DFT results

tetragonal spinel lithium zinc niobate by r2SCAN => unit cell volume 308.3 Å³, number of formula units Z 4, volume per atom 11.01 Å³
In₃Pd₁₂Ta in No. 65 by r2SCAN => unit cell volume (Z = 2) 505.0 Å³
CoB in Pnma by r²SCAN+rVV10 => unit cell volume 60.08 Å³, number of atoms in the cell 8, volume per atom 7.510 Å³
ZrTiPb₂O₆ in No. 99 by r2SCAN => unit cell volume 136.9 Å³, number of formula units Z 1